Calculated properties

With LDA (VWN), we obtain for SrLaPt₂Ga₂ intermetallic in No. 164 an electronic density of states near the Fermi level (within about 0.2 eV) of 0.619 states/eV per atom.
With DD-RSH-CAM, we obtain for the point defect Al_Te in AuAlTe₂ (gold aluminum telluride) in No. 84 (remark: further charges may be stable; From another starting structure this defect rearranged the whole cell, so a lower form exists, its energies are upper limits, and its levels may be wrong) a trap level Et − Ev (+/3+) of 0.29 eV, a trap depth Ec − Et (+/3+) of 2.51 eV, a trap level Et − Ev (−/+) of 1.41 eV, a trap depth Ec − Et (−/+) of 1.40 eV, a trap level Et − Ev (3−/−) of 2.61 eV and a trap depth Ec − Et (3−/−) of 0.20 eV.